Q: What does MACE-MPA-0 (machine-learned potential) give for TiPt3 [I4/mmm]?
A: The cell volume is 123.3 Å³ and the number of atoms in the cell is 8.

Task: estimate the r²SCAN+D3(BJ) result for rhombohedral CaAgTeCl [R-3m, rhombohedral].
Answer: cell volume (hexagonal axes, 24 atoms) 627.4 Å³

Q: What does DFT-LDA give for hexagonal Hf2S [P63/mmc, hexagonal]?
A: The cell volume (Z = 2) is 110.5 Å³ and the volume per atom is 18.42 Å³.

Q: What does DFT (PBEsol) give for tetragonal CdNiOS [P4/nmm, tetragonal]?
A: The cell volume (Z = 2) is 119.9 Å³.

Task: estimate the r2SCAN meta-GGA result for trigonal SnGeC6 [P3m1, trigonal].
Answer: cell volume 78.47 Å³ and number of formula units Z 1

Task: estimate the DFT (PBEsol) result for tetragonal Rb2SCl4Br2 [I4/mmm, tetragonal].
Answer: cell volume (18 atoms) 501.7 Å³

Q: What does HSE06 hybrid DFT give for Ag4SiGeSe2Te4 [Cm]?
A: The cell volume is 697.1 Å³ and the number of formula units Z is 2.

Q: What does r2SCAN meta-GGA give for orthorhombic Y3Ge8 [Immm, orthorhombic]?
A: The cell volume is 456.9 Å³ and the number of formula units Z is 2.

Task: estimate the r2SCAN meta-GGA result for Na2WO4 [I-42m].
Answer: cell volume (14 atoms) 262.9 Å³

Task: estimate the DFT (PBEsol) result for monoclinic KRb5Cu2Br4 [C2/m, monoclinic].
Answer: cell volume 953.3 Å³ and number of formula units Z 2

Task: estimate the HSEsol result for NaAlVO4 [I-4].
Answer: cell volume (Z = 2) 200.1 Å³

Q: What does r²SCAN+rVV10 give for rhombohedral Al2(CN2)3 [R-3c, rhombohedral]?
A: The cell volume (hexagonal axes, Z = 6) is 691.0 Å³.